First-principles data

When PtAgF6 (R-3) is calculated with PET-MAD-S 1.6 (machine-learned potential), the cell volume (hexagonal axes) is 328.4 Å³, the number of atoms in the cell is 24 and the volume per atom is 13.68 Å³.
When Sr2NiTeO6 (Fm-3m) is calculated with r²SCAN+U, the unit cell volume is 496.4 Å³ and the number of formula units Z is 4.
We ran AM05 on Zr3VN4 (Pmm2) and found that its unit cell volume (Z = 1) is 87.57 Å³.
We ran MS1 on ordered CdSe0.5Te0.5 (I-42d) and found that its unit cell volume (16 atoms) is 512.2 Å³.
We ran MACE-MPA-0 (machine-learned potential) on Re3Fe3Pt2 (Amm2) and found that its unit cell volume (Z = 2) is 221.5 Å³.
We ran DFT (PBE) on LiAlO2 (R3m) and found that its unit-cell volume (hexagonal axes, 12 atoms) is 108.3 Å³.
We ran DFT (r2SCAN) on PrHoAl4 (P6/mmm) and found that its volume of the conventional unit cell (Z = 1) is 131.2 Å³.
When Ca3MgGe6 (Pm) is calculated with DFT (PBEsol), the volume of the conventional unit cell (10 atoms) is 261.3 Å³.
We ran rev-vdW-DF2 on Na3Si17 (Fd-3m) and found that its unit cell volume is 3218 Å³, its number of formula units Z is 8 and its volume per atom is 20.11 Å³.
When CeAu2Si2 (I4/mmm) is calculated with DFT (PBEsol), the volume of the unit cell is 184.2 Å³ and the number of formula units Z is 2.
We ran r²SCANh on RuSi2 (Cmce) and found that its volume of the conventional unit cell is 661.9 Å³ and its number of formula units Z is 16.
When KTaO3 (Cmmm) is calculated with DFT (r2SCAN), the unit cell volume (Z = 4) is 267.3 Å³.
We ran AM05 on Pd2AgB (R3m) and found that its volume of the conventional unit cell (hexagonal axes) is 163.0 Å³ and its number of atoms in the cell is 12.
We ran DFT (r2SCAN) on YAgS2 (R-3m) and found that its conventional cell volume (hexagonal axes, 12 atoms) is 257.4 Å³ and its volume per atom is 21.45 Å³.
When VPd2Pt (P4/mmm) is calculated with DFT-LDA, the volume of the conventional unit cell (Z = 1) is 55.55 Å³.
We ran DFT (r2SCAN) on Na2O2 (P-62m) and found that its unit cell volume is 145.6 Å³, its number of atoms in the cell is 12 and its volume per atom is 12.13 Å³.
We ran DFT (r2SCAN) on Sc2MgTiB4N2 (R3m) and found that its unit cell volume (hexagonal axes) is 300.6 Å³ and its number of atoms in the cell is 30.
When Hg4TeSSe2 (Pm) is calculated with AM05, the volume of the conventional unit cell is 238.3 Å³, the number of formula units Z is 1 and the volume per atom is 29.79 Å³.
When BaSr2Au2 (P21/m) is calculated with DFT (r2SCAN), the cell volume (10 atoms) is 362.0 Å³.
We ran DFT (PBE) on YCuAl3 (I4mm) and found that its unit cell volume is 183.4 Å³ and its number of formula units Z is 2.
We ran DFT (PBEsol) on Mg3Cu2O5 (I4/mmm) and found that its unit cell volume (20 atoms) is 185.3 Å³ and its volume per atom is 9.265 Å³.
We ran DFT (PBE) on Si and found that its cell volume is 163.5 Å³, its number of atoms in the cell is 8 and its volume per atom is 20.44 Å³.
We ran DFT (r2SCAN) on BiSbS2O2 (Cmcm) and found that its volume of the unit cell is 438.6 Å³ and its number of formula units Z is 4.
We ran DFT (PBEsol) on TaWSi (P-62m) and found that its cell volume V is 136.4 Å³, its number of atoms in the cell is 9 and its volume per atom is 15.15 Å³.
We ran vdW-DF2 on CaAgRhH6 (F-43m) and found that its cell volume V (36 atoms) is 378.0 Å³.
We ran DFT (r2SCAN) on Hf4AlPb (I422) and found that its cell volume V (Z = 2) is 258.3 Å³.
When LiMg6ScO8 (P4/mmm) is calculated with DFT (r2SCAN), the unit cell volume is 150.6 Å³ and the number of formula units Z is 1.
When SrCaCuAu (Amm2) is calculated with DFT (r2SCAN), the volume of the conventional unit cell (8 atoms) is 213.4 Å³ and the volume per atom is 26.68 Å³.
We ran r²SCAN+rVV10 on Y2Zn2In (P4/mbm) and found that its cell volume V (10 atoms) is 223.8 Å³.
When CsLiF2 (Ima2) is calculated with DFT (r2SCAN), the volume of the unit cell is 280.0 Å³ and the number of formula units Z is 4.
We ran hybrid DFT (HSE06) on Bi4Ge3O12 (I-43d) and found that its unit cell volume is 1193 Å³ and its number of atoms in the cell is 76.
When Cu2CdSiTe3S (Cm) is calculated with DFT (r2SCAN), the cell volume V is 408.6 Å³, the number of formula units Z is 2 and the volume per atom is 25.54 Å³.